When Ta₄N₅ (No. 87) is calculated with DFT-PBEsol, the volume of the conventional unit cell is 198.2 Å³ and the number of formula units Z is 2.